Formula	Symmetry	Method	Surface energy [J/m²]	Work function [eV]
RbY₂₁Ni₁₄Si₁₄Cl₁₄	P3̄	r²SCAN+rVV10, for its lowest face	0.10	2.80